At the r2SCAN meta-GGA level, Y7AgS5 (Cmcm) shows an occupation n_4d per Ag atom of 9.7, an EF-referenced center of mass of the occupied Ag 4d partial DOS of -5.15 eV, an occupation n_4d per Y atom of 2.1, an occupation n_3p per S atom of 4.6 and an EF-referenced center of mass of the occupied S 3p partial DOS of -5.44 eV.